{"compound": "Na4Au3Al", "space_group": "R3m", "method": "DFT-r2SCAN", "bulk modulus [GPa]": 46}
{"compound": "Pt5MgAs", "space_group": "#123", "method": "DFT-r2SCAN", "bulk modulus [GPa]": 202}
{"compound": "InCu2Zr5", "space_group": "#139", "method": "PET-OMat-S (machine-learned potential)", "bulk modulus [GPa]": 97}
{"compound": "Ca2Cs3I2Br5", "space_group": "#139", "method": "DFT-r2SCAN", "bulk modulus [GPa]": 17}
{"compound": "MnV2Ti", "space_group": "#225", "system": "in the unit cell of TiV2Mo", "method": "DFT-r2SCAN", "remark": "doubtful", "bulk modulus [GPa]": 110}
{"compound": "Ti3CrGaSe8", "space_group": "#160", "method": "DFT-r2SCAN", "bulk modulus [GPa]": 56}
{"compound": "C2H7BaO8P", "space_group": "#14", "method": "r2SCAN+rVV10", "bulk modulus [GPa]": 34}
{"compound": "NiHg11Mg4S16", "space_group": "#42", "method": "r2SCAN+rVV10", "bulk modulus [GPa]": 61}
{"compound": "HfTiCu2Si4", "space_group": "P4mm", "method": "DFT-r2SCAN", "bulk modulus [GPa]": 141}
{"compound": "Ti3B4F2", "space_group": "#164", "method": "DFT-r2SCAN", "bulk modulus [GPa]": 82}
{"compound": "AgAl7", "space_group": "P-1", "method": "PET-OMAD-S (machine-learned potential)", "bulk modulus [GPa]": 81}
{"compound": "Ti2HfTe4", "space_group": "#12", "method": "r2SCAN+rVV10", "bulk modulus [GPa]": 56}
{"compound": "fluorite-type SrCl2", "space_group": "#225", "method": "DFT-r2SCAN", "bulk modulus [GPa]": 38, "lab value": "bulk modulus 37.04 GPa (fluorite, single crystal, 300 K, isothermal, resonance)"}
{"compound": "C12H10Dy2O16", "space_group": "#2", "method": "r2SCAN+rVV10", "bulk modulus [GPa]": 49}
{"compound": "Sn2CuIrHf2", "space_group": "#115", "method": "DFT-r2SCAN", "bulk modulus [GPa]": 136}
{"compound": "PdV6Si", "space_group": "#200", "method": "DFT-r2SCAN", "bulk modulus [GPa]": 206}